Q: What does PBEsol on HSE06 bands+SOC give for holes in γ-InSe [R3m]?
A: The conductivity mass at 300 K (a) is 1.4 m_e and the conductivity mass at 300 K (c) is 0.13 m_e.